We ran DFT (LDA) on MgCdZnTe3 [P63mc] and found that its unit cell volume is 370.7 Å³ and its number of atoms in the cell is 12.